First-principles data

ordered Hg0.25Mg0.75Te0.75Se0.25 (space group Pm) was studied in HSE06 (remark: doubtful: it includes the strain energy of another functional's geometry), where its mixing energy relative to HgMg3Te4 and HgMg3Se4 in the Amm2 structure equals 15.93 meV atom⁻¹.